Computed values

* orthorhombic FrNiGaF6 (space group Imma, orthorhombic): r2SCAN+U electron effective mass me* along the b direction 0.50 m0, c-axis electron effective mass 0.53 m0, electron effective mass along the a axis 0.60 m0
* trigonal NaCoInF6 (space group P-31c, trigonal): r2SCAN+U in-plane (ab) electron effective mass 0.60 m0, c-axis electron effective mass 0.72 m0
* Li3SmTb2Te6 (space group C2/m): r2SCAN+rVV10 electron effective mass me* along the b direction 0.36 m0, electron effective mass along the a axis 0.36 m0, effective electron mass along c* 0.46 m0
* orthorhombic Ca(OH)F (space group Pmn21, orthorhombic): r2SCAN meta-GGA electron effective mass along the a axis 0.53 m0, c-axis electron effective mass 0.54 m0, electron effective mass me* along the b direction 0.56 m0
* monoclinic Cs6H5Br (space group C2/m, monoclinic): r2SCAN+rVV10 electron m* at 5° relative to [10−1] 0.80 m0, electron effective mass me* along the b direction 0.94 m0, electron m* at 4° relative to [101] 0.97 m0
* Sr2HoOsO6 (space group C2/m): r2SCAN meta-GGA me* (⊥ bc) 0.59 m0, c-axis electron effective mass 1.1 m0, electron effective mass me* along the b direction 1.1 m0
* tetragonal RbSrI2Br (space group P4/mmm, tetragonal): r2SCAN+rVV10 in-plane (ab) electron effective mass 0.39 m0, c-axis electron effective mass 0.38 m0
* RbPdInF6 (space group C2): r2SCAN meta-GGA electron m* at 2° relative to [101] 29 m0
* triclinic C17H13NOS2 (space group P-1, triclinic): r2SCAN+rVV10 electron m* at 5° relative to [1−10] 1.2 m0, electron effective mass in a direction tilted 25 degrees from the a axis 17 m0, conduction-band effective mass at 10° from the normal to the (001) plane 36 m0
* Na2TlTiBr6 (space group P1): r2SCAN+U+rVV10 electron m* at 19° relative to [01−1] 5.8 m0, electron effective mass at 7° from the normal to the bc plane 8.0 m0, electron m* at 22° relative to [011] 10 m0
* rhombohedral Mg2Al3MoS8 (space group R-3m, rhombohedral): r2SCAN meta-GGA in-plane (ab) electron effective mass 0.74 m0, c-axis electron effective mass 27 m0
* triclinic C15H12F2N4O (space group P-1, triclinic): r2SCAN+rVV10 electron m* at 19° relative to [11−1] 1.9 m0, electron effective mass in a direction tilted 12 degrees from the a axis 5.9 m0, electron m* at 17° relative to [1−1−1] 17 m0